{"formula": "Zr₅Ni₂Pt", "sg": "I4/mcm", "xc": "DFT-r2SCAN", "electric field gradient V_zz at Ni [×10²¹ V/m²]": 5.35, "η of the EFG at Ni": 0.39, "modulus of the nickel nuclear quadrupole coupling e²Qq/h [MHz]": 20.9, "Ni NQR frequency ν_NQR (highest line) [MHz]": 10.7}
{"formula": "NbAu8", "sg": "I4/mmm", "xc": "DFT-r2SCAN", "electric field gradient V_zz at Nb [×10²¹ V/m²]": -6.20, "η of the EFG at Nb": 0.00, "modulus of the niobium nuclear quadrupole coupling e²Qq/h [MHz]": 48.0, "Nb NQR frequency ν_NQR (highest line) [MHz]": 7.99}
{"formula": "ZrTi₂In₅", "sg": "I4/mmm", "xc": "DFT-r2SCAN", "electric field gradient V_zz at Zr [×10²¹ V/m²]": 0.97, "η of the EFG at Zr": 0.00, "modulus of the zirconium nuclear quadrupole coupling e²Qq/h [MHz]": 4.12, "Zr NQR frequency ν_NQR (highest line) [MHz]": 1.24, "electric field gradient V_zz at Ti [×10²¹ V/m²]": 3.32, "η of the EFG at Ti": 0.00}
{"formula": "CaCuSbSe₃", "sg": "P2₁/m", "xc": "DFT-r2SCAN", "electric field gradient V_zz at Ca [×10²¹ V/m²]": 0.97, "η of the EFG at Ca": 0.01, "modulus of the calcium nuclear quadrupole coupling e²Qq/h [MHz]": 0.957, "Ca NQR frequency ν_NQR (highest line) [MHz]": 0.205, "electric field gradient V_zz at Cu [×10²¹ V/m²]": 2.38, "η of the EFG at Cu": 0.16}
{"formula": "CuAu₆Zn₈", "sg": "R3̄", "xc": "DFT-r2SCAN", "electric field gradient V_zz at Cu [×10²¹ V/m²]": 2.06, "η of the EFG at Cu": 0.00, "modulus of the copper nuclear quadrupole coupling e²Qq/h [MHz]": 11.0, "Cu NQR frequency ν_NQR (highest line) [MHz]": 5.48}
{"formula": "ScFeGe", "sg": "P4/nmm", "xc": "DFT-r2SCAN", "electric field gradient V_zz at Sc [×10²¹ V/m²]": -0.23, "η of the EFG at Sc": 0.00, "modulus of the scandium nuclear quadrupole coupling e²Qq/h [MHz]": 1.20, "Sc NQR frequency ν_NQR (highest line) [MHz]": 0.257, "electric field gradient V_zz at Fe [×10²¹ V/m²]": 1.37, "η of the EFG at Fe": 0.10}
{"formula": "Ca₈Au₂Ga", "sg": "Cm", "xc": "DFT-r2SCAN", "electric field gradient V_zz at Ga [×10²¹ V/m²]": 3.79, "η of the EFG at Ga": 0.00, "modulus of the gallium nuclear quadrupole coupling e²Qq/h [MHz]": 15.7, "Ga NQR frequency ν_NQR (highest line) [MHz]": 7.83}
{"formula": "KAsOF4", "sg": "P21/c", "xc": "DFT-r2SCAN", "electric field gradient V_zz at K [×10²¹ V/m²]": -0.70, "η of the EFG at K": 0.57, "modulus of the potassium nuclear quadrupole coupling e²Qq/h [MHz]": 1.02, "K NQR frequency ν_NQR (highest line) [MHz]": 0.536, "electric field gradient V_zz at As [×10²¹ V/m²]": 5.88, "η of the EFG at As": 0.41}
{"formula": "6H-perovskite Ba₃HoRu₂O₉", "xc": "DFT-r2SCAN", "electric field gradient V_zz at Ru [×10²¹ V/m²]": -9.53, "η of the EFG at Ru": 0.00, "modulus of the ruthenium nuclear quadrupole coupling e²Qq/h [MHz]": 106, "Ru NQR frequency ν_NQR (highest line) [MHz]": 31.8}
{"formula": "Sc2Ga3Si2", "sg": "C2/m", "xc": "DFT-r2SCAN", "electric field gradient V_zz at Sc [×10²¹ V/m²]": -1.20, "η of the EFG at Sc": 0.89, "modulus of the scandium nuclear quadrupole coupling e²Qq/h [MHz]": 6.39, "Sc NQR frequency ν_NQR (highest line) [MHz]": 1.25, "electric field gradient V_zz at Si [×10²¹ V/m²]": 1.25, "η of the EFG at Si": 0.83}
{"formula": "Sr₂TiTaO₆", "sg": "P1̄", "xc": "r2SCAN+U", "electric field gradient V_zz at Sr [×10²¹ V/m²]": -3.16, "η of the EFG at Sr": 0.13, "modulus of the strontium nuclear quadrupole coupling e²Qq/h [MHz]": 23.3, "Sr NQR frequency ν_NQR (highest line) [MHz]": 3.88, "electric field gradient V_zz at Ti [×10²¹ V/m²]": 5.91, "η of the EFG at Ti": 0.29}
{"formula": "RhPtZn4Si2", "sg": "P-6m2", "xc": "DFT-r2SCAN", "electric field gradient V_zz at Rh [×10²¹ V/m²]": 3.81, "η of the EFG at Rh": 0.00}